According to HSEsol, Re3B in Cmcm (remark: from a calculation that gave no moduli) has an elastic constant C11 of 663 GPa, an elastic constant C12 of 307 GPa, an elastic constant C13 of 315 GPa, an elastic constant C33 of 635 GPa, an elastic constant C44 of -35.6 GPa and an elastic constant C66 of 269 GPa.

According to PET-MAD-S 1.6 (machine-learned potential), CdSnTe4Zn2 in I-4 has an elastic constant C11 of 49.55 GPa, an elastic constant C12 of 34.69 GPa, an elastic constant C13 of 33.52 GPa, an elastic constant C33 of 40.17 GPa and an elastic constant C44 of -3.90 GPa.

At the LDA level, HgPb3S2Te2 in P3m1 shows an elastic constant C11 of 40.78 GPa, an elastic constant C12 of 40.62 GPa, an elastic constant C13 of 21.12 GPa, an elastic constant C33 of 33.69 GPa and an elastic constant C44 of 0.86 GPa.

According to PBEsol, Na2S2Sr in I4/mmm (remark: doubtful: the cell is unstable against strain in DFT) has an elastic constant C11 of 85.54 GPa, an elastic constant C12 of 11.35 GPa, an elastic constant C13 of 17.78 GPa, an elastic constant C33 of 101.2 GPa and an elastic constant C44 of -10.26 GPa.

At the PBEsol level, O3V5Zr in P31m (remark: doubtful: the cell is unstable against strain in DFT) shows an elastic constant C11 of 242.7 GPa, an elastic constant C12 of 224.5 GPa, an elastic constant C13 of 182.5 GPa, an elastic constant C33 of 372.4 GPa and an elastic constant C44 of -311.7 GPa.

At the rVV10 level, Au2Br6Ru in R-3 (remark: doubtful: the cell is unstable against strain in DFT) shows an elastic constant C11 of 29.29 GPa, an elastic constant C12 of 65.16 GPa, an elastic constant C13 of 16.71 GPa, an elastic constant C33 of 28.72 GPa and an elastic constant C44 of -7.66 GPa.

At the r2SCAN0 level, Fe3Si in Fm-3m (remark: in the listed cell's axes, as a mean over any domains of the calculated R-3m structure) shows an elastic constant C11 of 198 GPa, an elastic constant C12 of 112 GPa, an elastic constant C13 of 112 GPa, an elastic constant C33 of 198 GPa, an elastic constant C44 of 137 GPa and an elastic constant C66 of 137 GPa. In experiments on Fe3Si (Fm-3m), the C11 is 232 GPa (single crystal, 293 K, ultrasonic), the C12 is 156.27 GPa (DO3) and the C44 is 135.55 GPa (DO3).

According to MACE-MPA-0 (machine-learned potential), CrFe9V2 in P4/mmm (remark: doubtful: the cell is unstable against strain in DFT) has an elastic constant C11 of 118.0 GPa, an elastic constant C12 of 138.2 GPa, an elastic constant C13 of 89.88 GPa, an elastic constant C33 of 109.0 GPa and an elastic constant C44 of 107.0 GPa.

At the PET-OMat-S (machine-learned potential) level, Ba2O6SbV in Fm-3m shows an elastic constant C11 of 144.5 GPa, an elastic constant C12 of 146.5 GPa and an elastic constant C44 of 93.47 GPa.

At the PBEsol level, Hf2Rh4ScZn in R-3m (remark: doubtful: the cell is unstable against strain in DFT) shows an elastic constant C11 of 258.5 GPa, an elastic constant C12 of 173.2 GPa, an elastic constant C13 of 136.1 GPa, an elastic constant C33 of 288.5 GPa and an elastic constant C44 of 12.13 GPa.

According to SevenNet-0 (machine-learned potential), Ga2Ni2Sc in I4/mmm (remark: doubtful: the cell is unstable against strain in DFT) has an elastic constant C11 of 94.05 GPa, an elastic constant C12 of 114.7 GPa, an elastic constant C13 of 106.1 GPa, an elastic constant C33 of 138.1 GPa and an elastic constant C44 of 23.98 GPa.

According to PET-OMat-S (machine-learned potential), F3InO3Tl2W in R3 has an elastic constant C11 of 34.51 GPa, an elastic constant C12 of 34.92 GPa, an elastic constant C13 of 23.59 GPa, an elastic constant C33 of 32.00 GPa, an elastic constant C44 of 7.72 GPa and a highest phonon frequency at q = 0 for the cell used in the calculation of 810.6 1/cm.

At the MACE-MPA-0 (machine-learned potential) level, In11Ta5 in P4mm shows an elastic constant C11 of 137.5 GPa, an elastic constant C12 of 124.9 GPa, an elastic constant C13 of 80.95 GPa, an elastic constant C33 of 128.4 GPa and an elastic constant C44 of -29.08 GPa.

At the PET-OMAD-S (machine-learned potential) level, Al2CaSe4 in I-42m shows an elastic constant C11 of 37.70 GPa, an elastic constant C12 of 51.50 GPa, an elastic constant C13 of 22.09 GPa, an elastic constant C33 of 39.70 GPa and an elastic constant C44 of -126.8 GPa.

According to HISS, MoRu in Pm-3m (remark: doubtful: the cell is unstable against strain in DFT) has an elastic constant C11 of 217.0 GPa, an elastic constant C12 of 316.9 GPa and an elastic constant C44 of 113.1 GPa.

At the PET-OMat-S (machine-learned potential) level, CoMo2W in R-3m shows an elastic constant C11 of 234.7 GPa, an elastic constant C12 of 348.8 GPa, an elastic constant C13 of 154.9 GPa, an elastic constant C33 of 374.0 GPa and an elastic constant C44 of -79.97 GPa.

According to HSE06, GeOTi2 in R-3m (remark: doubtful: the cell is unstable against strain in DFT) has an elastic constant C11 of 235.9 GPa, an elastic constant C12 of 153.5 GPa, an elastic constant C13 of 117.5 GPa, an elastic constant C33 of 333.9 GPa and an elastic constant C44 of -106.4 GPa.

At the PBEsol level, SnZn8 in I4/mmm (remark: doubtful: the cell is unstable against strain in DFT) shows an elastic constant C11 of 78.34 GPa, an elastic constant C12 of 114.3 GPa, an elastic constant C13 of 46.87 GPa, an elastic constant C33 of 134.4 GPa and an elastic constant C44 of -6.29 GPa.